Task: estimate the r²SCAN result for barium silver oxide (BaAgO₂) in #63.
Answer: real part of the dielectric function at 633 nm 3.5 and imaginary part of the relative permittivity at 633 nm 0.91

Q: What does r²SCAN give for LaPtBN in #129?
A: The real part of the dielectric function at 633 nm is 1.6 and the imaginary part of the relative permittivity at 633 nm is 5.5.

Task: estimate the r²SCAN result for Hf₃Sn intermetallic in #221.
Answer: real part of the dielectric function at 633 nm -8.7 and imaginary part of the relative permittivity at 633 nm 16

Task: estimate the r²SCAN result for VGeAs in #129.
Answer: real part of the dielectric function at 633 nm 22 and imaginary part of the relative permittivity at 633 nm 24